Simulation summary

With HSE06 + SOC, we obtain for an In$_{0.25}$Ga$_{0.75}$As$_{0.1875}$Sb$_{0.8125}$/GaSb heterostructure on GaSb(001) a conduction-band edge of GaSb above that of In$_{0.25}$Ga$_{0.75}$As$_{0.1875}$Sb$_{0.8125}$ of 0.293 eV, a valence-band edge of In$_{0.25}$Ga$_{0.75}$As$_{0.1875}$Sb$_{0.8125}$ above that of GaSb of -0.039 eV, a theoretical E$_{g}$(In$_{0.25}$Ga$_{0.75}$As$_{0.1875}$Sb$_{0.8125}$) of 0.335 eV and a theoretical E$_{g}$(GaSb) of 0.589 eV.